| Crystal | Symmetry | Theory | Result |
|---|---|---|---|
| ZrSiO | P4/nmm | PET-OMAD-S (machine-learned potential) | unit cell volume 77.93 Å³; number of formula units Z 2 |
| Ir4SeS3F4 | R3m, No. 160 | rVV10 | unit cell volume (hexagonal axes) 603.5 Å³; number of atoms in the cell 36 |
| Mg4Hg3S6Se | R3m, No. 160 | PET-OMat-S (machine-learned potential) | unit cell volume (hexagonal axes, Z = 3) 1061 Å³ |
| Ti5Ir | Cmmm, No. 65 | PET-OMAD-S (machine-learned potential) | unit cell volume (Z = 2) 185.3 Å³ |
| dry ice (CO2) | - | r2SCAN+D4 | unit cell volume (12 atoms) 166.7 Å³ |
| ScBi3Se4Te2 | Cm, No. 8 | rev-vdW-DF2 | unit cell volume 597.2 Å³; number of atoms in the cell 20 |
| Li4UO5 | I4/m, No. 87 | r2SCAN+U | unit cell volume 198.6 Å³; number of formula units Z 2 |
| Er4Co3Ga8Sn8 | P4/mmm, No. 123 | GGA-PBE | unit cell volume 471.7 Å³; number of formula units Z 1 |
| A15 Cr3Pt | - | SevenNet-0 (machine-learned potential) | unit cell volume (8 atoms) 102.1 Å³ |
| Rb3K2AuSb2 | R-3m, No. 166 | r2SCAN meta-GGA | unit cell volume (hexagonal axes) 930.3 Å³; number of atoms in the cell 24 |
| Pb2ZrTiO6 | I4/m, No. 87 | BLYP | unit cell volume (20 atoms) 277.1 Å³; volume per atom 13.85 Å³ |
| Al2SiSe | I-42d, No. 122 | r2SCAN meta-GGA | unit cell volume (Z = 4) 374.7 Å³ |
| MgTaRu2 | Fm-3m | GGA-PBE | unit cell volume 245.4 Å³; number of formula units Z 4 |
| SiF4 | I-43m, No. 217 | DFT-LDA | unit cell volume (10 atoms) 133.3 Å³; volume per atom 13.33 Å³ |
| Al2B2N3Sb | Cm, No. 8 | PET-OMat-S (machine-learned potential) | unit cell volume (Z = 2) 224.1 Å³ |
| Ag2B2SeS3 | P1, No. 1 | r2SCAN meta-GGA | unit cell volume 162.5 Å³; number of atoms in the cell 8; volume per atom 20.32 Å³ |
| Fe6IrGa | R-3m, No. 166 | r2SCAN meta-GGA | unit cell volume (hexagonal axes, 24 atoms) 300.2 Å³ |
| Cs3Cu2HgCl9 | P-3m1, No. 164 | r2SCAN+U+rVV10 | unit cell volume (Z = 1) 378.2 Å³ |
| BaAgO2 | Cmmm, No. 65 | MACE-MPA-0 (machine-learned potential) | unit cell volume 296.3 Å³; number of atoms in the cell 16; volume per atom 18.52 Å³ |
| Ba2CaAs4 | Fdd2 | r2SCAN+rVV10 | unit cell volume (Z = 8) 1702 Å³ |
| YRuRh2C | P4/mmm | r2SCAN+D3(BJ)-ATM | unit cell volume 70.77 Å³; number of formula units Z 1 |
| CsMg3ZnAs3 | Pmm2, No. 25 | r2SCAN+rVV10 | unit cell volume (Z = 1) 204.0 Å³ |
| Th2IrTe | P63/mmc, No. 194 | GGA-PBE | unit cell volume 236.6 Å³; number of formula units Z 2 |
| MoTiN2 | P4/mmm, No. 123 | RPBE | unit cell volume 40.34 Å³; number of formula units Z 1; volume per atom 10.09 Å³ |
| PbCd4Se5 | Imm2, No. 44 | PET-MAD-S 1.6+D3(BJ) (machine-learned potential) | unit cell volume 605.6 Å³; number of atoms in the cell 20 |
| γ''-NbNi3 | I4/mmm, No. 139 | DFT-LDA | unit cell volume (8 atoms) 92.56 Å³; volume per atom 11.57 Å³ |
| SnO2 | Fd-3m, No. 227 | GGA-PBE | unit cell volume 712.2 Å³; number of atoms in the cell 24 |
| Ti3NbCo12 | Cmmm, No. 65 | PET-OMat-S (machine-learned potential) | unit cell volume 371.0 Å³; number of formula units Z 2 |
| CaMgGe | F-43m | GGA-PBEsol | unit cell volume 302.2 Å³; number of formula units Z 4 |
| Na2Pt | Pn-3m, No. 224 | r2SCAN+rVV10 | unit cell volume (6 atoms) 235.4 Å³; volume per atom 39.24 Å³ |
| Ga3As2Sb | Cc, No. 9 | GGA-PBEsol | unit cell volume 593.3 Å³; number of atoms in the cell 24 |
| Hf3ZrSe8 | Cmmm | SevenNet-l3i5 (machine-learned potential) | unit cell volume 559.0 Å³; number of atoms in the cell 24 |